Calculated properties

Al9Pt2Y3 (Immm) | r2SCAN | shortest Pt–Al bond length 2.52 Å | distance between nearest aluminum atoms 2.63 Å | shortest Y–Al bond length 3.11 Å
Au2Pd2Ca3Ge4 (Immm) | r2SCAN | distance between nearest germanium atoms 2.42 Å | shortest Pd–Ge bond length 2.48 Å | shortest Au–Ge bond length 2.50 Å | shortest Ca–Au bond length 3.22 Å | shortest Ca–Ge bond length 3.26 Å